crystal; symmetry; functional; remark; result
trigonal BeTe (beryllium telluride); No. 164; r2SCAN+rVV10; -; volume of the conventional unit cell (4 atoms) 94.89 Å³
triclinic C6H16Al2Cl4N2; No. 2; HSE06+D3; -; "volume of the conventional unit cell 342.7 Å³; number of formula units Z 1"
monoclinic ThBPO3N2; No. 14; r2SCAN; -; volume of the conventional unit cell (32 atoms) 358.4 Å³
tetragonal MnAg3Au4 intermetallic; No. 139; r2SCAN; -; volume of the conventional unit cell (16 atoms) 274.4 Å³
monoclinic Ba5LaO6 (barium lanthanum oxide); No. 12; r2SCAN; -; volume of the conventional unit cell (Z = 2) 489.6 Å³
Cs2NaFeF6; Fm-3m; r2SCAN; -; "volume of the conventional unit cell 662.0 Å³; number of formula units Z 4"
monoclinic Ca2LaRuC4 (calcium lanthanum ruthenium carbide); No. 12; r2SCAN; -; volume of the conventional unit cell (16 atoms) 270.2 Å³
hexagonal MnTe2 (manganese telluride); No. 194; vdW-DF2; not the ground state; "volume of the conventional unit cell 181.6 Å³; number of formula units Z 2"